Simulation summary

r²SCAN gives tetragonal Ag2MnGeS4 (space group I-4) an avg. on-site spring constant k of Ag of 44 N/m, an avg. on-site spring constant k of Mn of 108 N/m, an avg. on-site spring constant k of Ge of 241 N/m and an avg. on-site spring constant k of S of 136 N/m. r²SCAN gives V3Co (space group Pm-3n) an avg. on-site spring constant k of V of 188 N/m and an avg. on-site spring constant k of Co of 161 N/m. r²SCAN predicts that La6Sb4O12Te3 (space group Fd-3m) has an avg. on-site spring constant k of La of 154 N/m, an avg. on-site spring constant k of Sb of 273 N/m, an avg. on-site spring constant k of O of 149 N/m and an avg. on-site spring constant k of Te of 75 N/m. r²SCAN gives monoclinic Sr2VN3 (space group C2/c) an avg. on-site spring constant k of Sr of 105 N/m, an avg. on-site spring constant k of V of 626 N/m and an avg. on-site spring constant k of N of 217 N/m. r²SCAN predicts that Ni2TiAl (space group Fm-3m) has an avg. on-site spring constant k of Ni of 78 N/m, an avg. on-site spring constant k of Ti of 175 N/m and an avg. on-site spring constant k of Al of 150 N/m. r2SCAN+rVV10 predicts that rhombohedral CdInSbTe (space group R3m) has an avg. on-site spring constant k of Cd of 74 N/m, an avg. on-site spring constant k of In of 112 N/m, an avg. on-site spring constant k of Sb of 133 N/m and an avg. on-site spring constant k of Te of 101 N/m. r2SCAN+rVV10 predicts that monoclinic AlPSe (space group C2/m) has an avg. on-site spring constant k of Al of 177 N/m, an avg. on-site spring constant k of P of 148 N/m and an avg. on-site spring constant k of Se of 144 N/m. r2SCAN+U gives Sr2CoTeO6 (space group P21/c) an avg. on-site spring constant k of Sr of 110 N/m, an avg. on-site spring constant k of Co of 157 N/m, an avg. on-site spring constant k of Te of 753 N/m and an avg. on-site spring constant k of O of 192 N/m. r2SCAN+rVV10 predicts that monoclinic LiB2N2H11 (space group P21/c) has an avg. on-site spring constant k of Li of 55 N/m, an avg. on-site spring constant k of B of 507 N/m, an avg. on-site spring constant k of N of 804 N/m and an avg. on-site spring constant k of H of 200 N/m. r²SCAN predicts that ZrMoP (space group P-62m) has an avg. on-site spring constant k of Zr of 190 N/m, an avg. on-site spring constant k of Mo of 258 N/m and an avg. on-site spring constant k of P of 203 N/m. r²SCAN predicts that tetragonal SrHCl (space group P4/nmm) has an avg. on-site spring constant k of Sr of 85 N/m, an avg. on-site spring constant k of H of 46 N/m and an avg. on-site spring constant k of Cl of 50 N/m. r²SCAN gives orthorhombic FeCoAl12 (space group Amm2) an avg. on-site spring constant k of Fe of 183 N/m, an avg. on-site spring constant k of Co of 152 N/m and an avg. on-site spring constant k of Al of 120 N/m. r2SCAN+rVV10 predicts that FrBr2 (space group I4/mmm) has an avg. on-site spring constant k of Fr of 27 N/m and an avg. on-site spring constant k of Br of 44 N/m. r²SCAN predicts that orthorhombic MgNiGe (space group Pnma) has an avg. on-site spring constant k of Mg of 74 N/m, an avg. on-site spring constant k of Ni of 107 N/m and an avg. on-site spring constant k of Ge of 151 N/m. r²SCAN predicts that triclinic ZnV2O6 (space group P-1) has an avg. on-site spring constant k of Zn of 140 N/m, an avg. on-site spring constant k of V of 639 N/m and an avg. on-site spring constant k of O of 251 N/m. r2SCAN+rVV10 gives orthorhombic GaBr2 (space group Pnna) an avg. on-site spring constant k of Ga of 102 N/m and an avg. on-site spring constant k of Br of 71 N/m. r2SCAN+U predicts that cubic CsMnF3 has an avg. on-site spring constant k of Cs of 63 N/m, an avg. on-site spring constant k of Mn of 132 N/m and an avg. on-site spring constant k of F of 64 N/m. r²SCAN gives Sr2Sb2O7 weberite an avg. on-site spring constant k of Sr of 126 N/m, an avg. on-site spring constant k of Sb of 562 N/m and an avg. on-site spring constant k of O of 214 N/m. r²SCAN gives trigonal AgAlSe2 (space group P3m1) an avg. on-site spring constant k of Ag of 41 N/m, an avg. on-site spring constant k of Al of 111 N/m and an avg. on-site spring constant k of Se of 119 N/m. r2SCAN+U predicts that triclinic MnMoO3(SeO3)·H2O (space group P-1) has an avg. on-site spring constant k of Mn of 130 N/m, an avg. on-site spring constant k of Mo of 763 N/m, an avg. on-site spring constant k of H of 256 N/m, an avg. on-site spring constant k of Se of 542 N/m and an avg. on-site spring constant k of O of 289 N/m. r²SCAN gives Lu2ZnO4 (space group C2/m) an avg. on-site spring constant k of Lu of 262 N/m, an avg. on-site spring constant k of Zn of 204 N/m and an avg. on-site spring constant k of O of 191 N/m. r2SCAN+rVV10 predicts that rhombohedral MnPt3Se8 (space group R-3m) has an avg. on-site spring constant k of Mn of 169 N/m, an avg. on-site spring constant k of Pt of 293 N/m and an avg. on-site spring constant k of Se of 142 N/m. r²SCAN gives orthorhombic HfFe2Si2 (space group Pbcm) an avg. on-site spring constant k of Hf of 194 N/m, an avg. on-site spring constant k of Fe of 176 N/m and an avg. on-site spring constant k of Si of 196 N/m. r2SCAN+rVV10 gives tetragonal ErAgTe2 (space group P-421m) an avg. on-site spring constant k of Ag of 37 N/m, an avg. on-site spring constant k of Er of 97 N/m and an avg. on-site spring constant k of Te of 97 N/m. r2SCAN+U gives triclinic CaMnP2O7 (space group P-1) an avg. on-site spring constant k of Ca of 113 N/m, an avg. on-site spring constant k of Mn of 124 N/m, an avg. on-site spring constant k of P of 1026 N/m and an avg. on-site spring constant k of O of 355 N/m. r2SCAN+rVV10 predicts that orthorhombic ordered AgTe0.5S0.5 (space group Cmc21) has an avg. on-site spring constant k of Ag of 52 N/m, an avg. on-site spring constant k of Te of 106 N/m and an avg. on-site spring constant k of S of 99 N/m. r²SCAN gives tetragonal ZnGaAlSe4 (space group I-4) an avg. on-site spring constant k of Zn of 95 N/m, an avg. on-site spring constant k of Ga of 159 N/m, an avg. on-site spring constant k of Al of 172 N/m and an avg. on-site spring constant k of Se of 136 N/m. r²SCAN gives La3CuSnS7 (space group P63) an avg. on-site spring constant k of La of 110 N/m, an avg. on-site spring constant k of Cu of 97 N/m, an avg. on-site spring constant k of Sn of 244 N/m and an avg. on-site spring constant k of S of 113 N/m. r²SCAN predicts that spodumene (LiAlSi2O6) has an avg. on-site spring constant k of Li of 39 N/m, an avg. on-site spring constant k of Al of 314 N/m, an avg. on-site spring constant k of Si of 772 N/m and an avg. on-site spring constant k of O of 363 N/m. r²SCAN predicts that rhombohedral Sr6YAl(BO3)6 (space group R-3) has an avg. on-site spring constant k of Sr of 119 N/m, an avg. on-site spring constant k of Y of 246 N/m, an avg. on-site spring constant k of Al of 293 N/m, an avg. on-site spring constant k of B of 623 N/m and an avg. on-site spring constant k of O of 309 N/m. r²SCAN predicts that tetragonal BaCa2Ti2H14 (space group I4/mmm) has an avg. on-site spring constant k of Ba of 72 N/m, an avg. on-site spring constant k of Ca of 92 N/m, an avg. on-site spring constant k of Ti of 454 N/m and an avg. on-site spring constant k of H of 67 N/m. r²SCAN predicts that Cu2GaAlS4 (space group I-42m) has an avg. on-site spring constant k of Cu of 69 N/m, an avg. on-site spring constant k of Ga of 172 N/m, an avg. on-site spring constant k of Al of 193 N/m and an avg. on-site spring constant k of S of 171 N/m.